First-principles data

We ran MACE-MPA-0+D3(BJ) (machine-learned potential) on SnSiO₄ (P321) and found that its maximum phonon frequency at Γ (simulation cell) is 1188 cm-1 and its E − E(P63 ordering) is -2.319 meV/atom.